Q: What does r2SCAN give for CuLa3NO4 in C2/m?
A: The largest atom-resolved magnetic moment is 0.38 Bohr magnetons, the magnetic polarization J is 0.00 T and the FM stabilisation energy against the most favourable competing order is -48.1 meV per magnetic atom.

Task: estimate the r2SCAN result for GdInPt4 in F-43m (remark: the magnetic order is undecided).
Answer: largest atom-resolved magnetic moment 7.04 Bohr magnetons, magnetic polarization J 0.75 T, abs(P(EF)) 7 % and FM stabilisation energy against the most favourable competing order 0.0 meV per magnetic atom

Task: estimate the r2SCAN result for FeInRh2 in P4/mmm.
Answer: largest atom-resolved magnetic moment 3.49 Bohr magnetons, magnetic polarization J 0.00 T, abs(P(EF)) 0.00 % and FM stabilisation energy against the most favourable competing order -25 meV per magnetic atom

Q: What does r²SCAN+rVV10 give for CoRu3Y2 in R-3m?
A: The largest atom-resolved magnetic moment is 1.57 Bohr magnetons, the magnetic polarization J is 0.10 T, the abs(P(EF)) is 29 % and the FM stabilisation energy against the most favourable competing order is 28 meV per magnetic atom.

Task: estimate the HSE06 result for Li7Mn9Rh7O32 in R3m (remark: the magnetic order is undecided).
Answer: largest atom-resolved magnetic moment 2.65 Bohr magnetons, magnetic polarization J 0.06 T and FM stabilisation energy against the most favourable competing order -3 meV per magnetic atom

Q: What does r2SCAN give for Yb3Mg2Si3 in Cmcm (remark: the magnetic order is undecided)?
A: The largest atom-resolved magnetic moment is 0.27 Bohr magnetons, the magnetic polarization J is 0.03 T, the abs(P(EF)) is 85 % and the FM stabilisation energy against the most favourable competing order is 0.9 meV per magnetic atom.

Q: What does r²SCAN+U give for GaO4V2 in I4_1/amd?
A: The largest atom-resolved magnetic moment is 1.83 Bohr magnetons and the magnetic polarization J is 0.00 T.

Task: estimate the r²SCAN+rVV10 result for Nb3S6Sb in R3m (remark: the magnetic order is undecided).
Answer: largest atom-resolved magnetic moment 0.09 Bohr magnetons, magnetic polarization J 0.01 T, abs(P(EF)) 6 % and FM stabilisation energy against the most favourable competing order 3 meV per magnetic atom

Task: estimate the r2SCAN result for Fe6VW in P-6m2.
Answer: largest atom-resolved magnetic moment 2.49 Bohr magnetons, magnetic polarization J 1.28 T and abs(P(EF)) 53 %

Q: What does r2SCAN give for AgCr2S4 in Fd-3m?
A: The largest atom-resolved magnetic moment is 2.72 Bohr magnetons, the magnetic polarization J is 0.46 T, the abs(P(EF)) is 61 % and the FM stabilisation energy against the most favourable competing order is 45 meV per magnetic atom.

Task: estimate the r²SCAN+U result for Al7Cu4O16Sb in P2/m (remark: the magnetic order is undecided).
Answer: largest atom-resolved magnetic moment 0.46 Bohr magnetons, magnetic polarization J 0.08 T, abs(P(EF)) 100 % and FM stabilisation energy against the most favourable competing order -1 meV per magnetic atom

Task: estimate the r²SCAN+U+rVV10 result for CoF7Mo in P-1 (remark: the magnetic order is undecided).
Answer: largest atom-resolved magnetic moment 2.60 Bohr magnetons, magnetic polarization J 0.00 T and FM stabilisation energy against the most favourable competing order -12 meV per magnetic atom